{"compound": "tetragonal Sc2CrInC", "space_group": "P4/mmm, #123", "method": "r2SCAN + spin-orbit coupling", "MAE per unit volume [MJ/m³]": -0.77, "magnetic anisotropy energy (MAE) [meV per magnetic atom]": -0.41}
{"compound": "V6FeGa", "space_group": "Amm2", "method": "r2SCAN + spin-orbit coupling", "MAE per unit volume [MJ/m³]": 0.054, "magnetic anisotropy energy (MAE) [meV per magnetic atom]": 0.0059}
{"compound": "orthorhombic MnCu6Sn", "space_group": "Amm2, #38", "method": "r2SCAN + spin-orbit coupling", "MAE per unit volume [MJ/m³]": 0.096, "magnetic anisotropy energy (MAE) [meV per magnetic atom]": 0.063}
{"compound": "hexagonal KVCl3", "space_group": "P63/mmc, #194", "method": "r2SCAN + spin-orbit coupling", "MAE per unit volume [MJ/m³]": -0.070, "magnetic anisotropy energy (MAE) [meV per magnetic atom]": -0.053}